Calculated properties

1. bismuth tellurochloride/lead iodide van der Waals heterostructure: r2SCAN+rVV10 binding energy per unit area 8.28 meV Å⁻², vertical distance between the layers 3.49 Å, interface dipole barrier 0.0151 eV
2. tin monosulfide/hafnium disulfide van der Waals heterostructure: r2SCAN+rVV10 binding energy per unit area 17.06 meV Å⁻², vertical distance between the layers 3.268 Å, interface dipole barrier -0.306 eV
3. Mo0.25W0.75Te2/zirconium diselenide van der Waals heterostructure: r2SCAN+rVV10 (remark: unreliable, as it has next to no gap) binding energy per unit area 15.8 meV Å⁻², vertical distance between the layers 3.62 Å, interface dipole barrier -0.222 eV
4. gallium germanium telluride/MgAl2Se4 van der Waals heterostructure: r2SCAN+rVV10 binding energy per unit area 11.8 meV Å⁻², vertical distance between the layers 3.89 Å, interface dipole barrier 0.0179 eV
5. Mo0.5W0.5S2 on MoS2: r2SCAN+rVV10 binding energy per unit area 17.8 meV Å⁻², vertical distance between the layers 3.40 Å, interface dipole barrier -0.00331 eV
6. MoTe2 on PtSeS: r2SCAN+rVV10 binding energy per unit area 16.32 meV Å⁻², vertical distance between the layers 3.568 Å, interface dipole barrier -0.261 eV
7. YOI on HfSe3: r2SCAN+rVV10 binding energy per unit area 13.2 meV Å⁻², vertical distance between the layers 3.72 Å, interface dipole barrier -0.0347 eV
8. MoSi2N4/Mo0.25W0.75Te2 van der Waals heterostructure: r2SCAN+rVV10 binding energy per unit area 18.51 meV Å⁻², vertical distance between the layers 3.605 Å, interface dipole barrier -0.148 eV
9. ZrNBr on MoSe2: r2SCAN+rVV10 binding energy per unit area 15.03 meV Å⁻², vertical distance between the layers 3.554 Å, interface dipole barrier -0.072 eV
10. magnesium thioaluminate/zirconium disulfide van der Waals heterostructure: r2SCAN+rVV10 binding energy per unit area 12.9 meV Å⁻², vertical distance between the layers 3.36 Å, interface dipole barrier -0.113 eV
11. HfSe2 on BiTeI: r2SCAN+rVV10 binding energy per unit area 11.71 meV Å⁻², vertical distance between the layers 3.575 Å
12. WSSe/ZrSeS van der Waals heterostructure: r2SCAN+rVV10 binding energy per unit area 15.7 meV Å⁻², vertical distance between the layers 3.46 Å, interface dipole barrier -0.0914 eV
13. Mo0.25W0.75Te2/molybdenum sulfide selenide van der Waals heterostructure: r2SCAN+rVV10 binding energy per unit area 17.74 meV Å⁻², vertical distance between the layers 3.611 Å, interface dipole barrier -0.158 eV
14. SbI3 on MoTe2: r2SCAN+rVV10 binding energy per unit area 12.53 meV Å⁻², vertical distance between the layers 3.843 Å, interface dipole barrier -0.008 eV
15. gallium(II) sulfide/SiH van der Waals heterostructure: r2SCAN+rVV10 binding energy per unit area 8.25 meV Å⁻², vertical distance between the layers 2.754 Å, interface dipole barrier -0.005 eV
16. WTeS on PdS2: r2SCAN+rVV10 binding energy per unit area 16.6 meV Å⁻², vertical distance between the layers 3.22 Å, interface dipole barrier 0.0499 eV
17. tin disulfide/SiH van der Waals heterostructure: r2SCAN+rVV10 (remark: unreliable, as it has next to no gap) binding energy per unit area 8.05 meV Å⁻², vertical distance between the layers 2.77 Å, interface dipole barrier 0.0149 eV
18. PbO on GaGeTe: r2SCAN+rVV10 binding energy per unit area 10.8 meV Å⁻², vertical distance between the layers 3.91 Å, interface dipole barrier -0.0518 eV
19. MoTeS/hafnium diselenide van der Waals heterostructure: r2SCAN+rVV10 binding energy per unit area 15.61 meV Å⁻², vertical distance between the layers 3.372 Å, interface dipole barrier 0.036 eV
20. ZnPS3/hafnium disulfide van der Waals heterostructure: r2SCAN+rVV10 binding energy per unit area 13.9 meV Å⁻², vertical distance between the layers 3.42 Å, interface dipole barrier -0.0559 eV
21. indium monoselenide/tin monosulfide van der Waals heterostructure: r2SCAN+rVV10 binding energy per unit area 15.19 meV Å⁻², vertical distance between the layers 3.404 Å, interface dipole barrier 0.031 eV
22. WSSe/MoTeSe van der Waals heterostructure: r2SCAN+rVV10 binding energy per unit area 17.6 meV Å⁻², vertical distance between the layers 3.53 Å, interface dipole barrier -0.0618 eV
23. Mo0.25W0.75Te2/platinum disulfide van der Waals heterostructure: r2SCAN+rVV10 binding energy per unit area 16.00 meV Å⁻², vertical distance between the layers 3.603 Å, interface dipole barrier -0.165 eV
24. PtTeS/arsenene van der Waals heterostructure: r2SCAN+rVV10 binding energy per unit area 14.90 meV Å⁻², vertical distance between the layers 3.317 Å, interface dipole barrier 0.417 eV